Computed values

r²SCAN+U gives Na2CuVF7 [Pnma] a conventional cell volume of 550.0 Å³, a number of atoms in the cell of 44 and a volume per atom of 12.50 Å³.

r2SCAN meta-GGA gives Zn2VO4 [P4122] a unit cell volume of 295.4 Å³ and a number of formula units Z of 4.

r²SCAN+rVV10 predicts that monoclinic CdGa4As4S [Cm] has a cell volume V of 459.0 Å³, a number of atoms in the cell of 20 and a volume per atom of 22.95 Å³.

r2SCAN meta-GGA predicts that orthorhombic Zn4SiN4 [Pbca] has a volume of the unit cell (Z = 8) of 829.4 Å³.

DFT (PBEsol) gives tetragonal Ca4SnTe5 [I4/mmm] a cell volume V of 625.2 Å³ and a number of atoms in the cell of 20.

HSE06 hybrid DFT predicts that trigonal ordered MgS0.5Te0.5 [P3m1] has a unit cell volume (12 atoms) of 333.3 Å³ and a volume per atom of 27.77 Å³.

rVV10 predicts that monoclinic C6H10O6 [C2] has a cell volume V of 384.2 Å³, a number of atoms in the cell of 44 and a volume per atom of 8.731 Å³.

r2SCAN meta-GGA predicts that orthorhombic Al4As3Bi [Amm2] has a unit cell volume (16 atoms) of 399.8 Å³.

DFT (PBEsol) predicts that hexagonal AuCoS2 [P63/mmc] has a conventional cell volume (8 atoms) of 130.1 Å³ and a volume per atom of 16.26 Å³.

r2SCAN meta-GGA predicts that trigonal Zr5Al3 [P-3m1] has a cell volume of 486.2 Å³ and a number of formula units Z of 3.

r2SCAN meta-GGA predicts that MnNi2CuH [P4/mmm] has a volume of the conventional unit cell (5 atoms) of 48.55 Å³.

SevenNet-l3i5 (machine-learned potential) gives monoclinic CoCu5 [P2/m] a unit cell volume (6 atoms) of 69.76 Å³.

r²SCAN+rVV10 predicts that monoclinic Na3TlTh2Te6 [C2/m] has a volume of the conventional unit cell of 817.2 Å³ and a number of atoms in the cell of 24.

r2SCAN meta-GGA predicts that monoclinic MnNi2Pd8 [C2/m] has a volume of the unit cell of 314.6 Å³ and a number of atoms in the cell of 22.

r²SCAN+rVV10 predicts that monoclinic Hg2CdSe3 [Cc] has a unit cell volume (Z = 4) of 691.2 Å³.

EAM (force field) predicts that Fe2CoAl [P4/mmm] (remark: doubtful: it relaxed to a cell whose proportions differ from the given one's by over 8%) has a volume of the unit cell (Z = 1) of 49.64 Å³.

r2SCAN meta-GGA gives CsYTe2 [P63/mmc] a unit-cell volume (8 atoms) of 318.1 Å³.

r2SCAN meta-GGA predicts that monoclinic Al39AsP40 [Cm] has a volume of the unit cell (160 atoms) of 3296 Å³.

r2SCAN meta-GGA predicts that rhombohedral ScMnCoNi3 [R3m] has a conventional cell volume (hexagonal axes, 18 atoms) of 231.5 Å³.

DFT (PBE) predicts that orthorhombic Li2SrTiSe4 [Fddd] has a volume of the unit cell (64 atoms) of 1626 Å³ and a volume per atom of 25.41 Å³.

r²SCAN+D3(BJ) predicts that orthorhombic Al2P4N3As3 [Amm2] has a cell volume V of 417.7 Å³, a number of atoms in the cell of 24 and a volume per atom of 17.41 Å³.

r2SCAN meta-GGA predicts that hexagonal CaLa5Sn3 [P63/mcm] has a unit cell volume (18 atoms) of 580.7 Å³.

r2SCAN meta-GGA gives tetragonal Al2WN4 [P4122] a cell volume V of 287.6 Å³ and a number of formula units Z of 4.

r²SCAN+rVV10 gives Ag2BeSnSe4 [I-4] a conventional cell volume (Z = 2) of 385.8 Å³.